Computed values

Within r²SCAN+rVV10, K2CdSb(SH)S3(001) (space group #2) (H termination above S, K and Cd) is found to have a calculated electronic band gap of the surface of 3.06 eV.
Within r²SCAN+rVV10, C14H12MnN2O4S (space group #2) is found to have a mean atoms-in-molecules (AIM) charge on N of -1.34 e, a mean atoms-in-molecules (AIM) charge on H of 0.08 e, a mean atoms-in-molecules (AIM) charge on Mn of 1.57 e, a mean atoms-in-molecules (AIM) charge on C of 0.38 e, a mean atoms-in-molecules (AIM) charge on O of -1.29 e and a mean atoms-in-molecules (AIM) charge on S of 0.02 e.
NiSnSb(0001) (space group #166) (14.1 Å thin film) was studied in HSE06, where its work function Φ equals 4.6 eV.
chalcopyrite magnesium silicon arsenide was studied in r²SCAN+rVV10, where its density equals 3.62 g/cm³, its decomposition energy (negative if stable) equals -21 meV/atom and its cohesive energy per atom equals 3.60 eV per atom.
Within SOGGA, WAlS4 (space group Cmmm) is found to have an average DOS within approximately ±0.4 eV of the Fermi level of 0.514 states/eV per atom.
Within HSE06, MgCrP2O7 (space group P-1) (temperature: 600) (remark: without scattering by spins) is found to have a κ_ph at 600 K along the most thermally conductive direction, from the BTE at the HSE06 level of 3.35 W m⁻¹ K⁻¹, a direction-averaged LTC in the isotopically pure limit at 600 K (phonon BTE at the HSE06 level) of 2.67 W m⁻¹ K⁻¹, an aa component of the lattice thermal conductivity tensor at 600 K (phonon Boltzmann equation, DFT-HSE06) of 2.59 W m⁻¹ K⁻¹, a lattice thermal conductivity κ_b at 600 K from HSE06 BTE calculations of 3.15 W m⁻¹ K⁻¹ and a phonon thermal conductivity along c at 600 K from Boltzmann transport calculations with the HSE06 hybrid functional of 2.17 W m⁻¹ K⁻¹.
Y3Sc3RhPbSi (space group P-6) (-1.2% biaxial strain in the (0001) plane) was studied in vdW-DF3-opt2, where its strain-induced change in total energy equals 2.365 meV/atom and its mean in-plane stress σ_∥ (positive = tensile) equals -1.228 GPa.
Within r²SCAN+rVV10, manganese(II) thiocyanate (Mn(SCN)2) (space group #12) is found to have an average phonon frequency of the Mn atoms of 150 cm^-1, an average phonon frequency of the C atoms of 752 cm^-1, an average phonon frequency of the N atoms of 562 cm^-1 and an average phonon frequency of the S atoms of 251 cm^-1.
Within r2SCAN, Si at the P position in BaYP2O8 (space group #164) (1 out of 6) is found to have a substitution energy E_sub of 2.1 eV.
The Zr–vacancy pair moving on the Ti sublattice in rutile titanium dioxide (q = -4) was studied in r2SCAN (remark: this method missed its lab check), where its ΔE_m ([0 0 1] direction) equals 2.09 eV.
Ba2OsBiO6 (space group #148) (under uniaxial strain of -0.75% in the [1-100] direction) was studied in r2SCAN (remark: not the ground state; doubtful: the cells may differ in a second way, such as a distortion that only some of them made, so their differences needn't come from the stated change; without LO-TO splitting), where its highest Γ-point phonon frequency equals 734 cm^-1.
Within r2SCAN, BaPtF (space group #166) (at a temperature of 600 K) is found to have a median speed of the phonons responsible for heat conduction along the easiest heat-flow direction of 1.4 km s⁻¹ and a median relaxation time τ of the heat carriers in the direction of maximum thermal conductivity of 9.7 ps.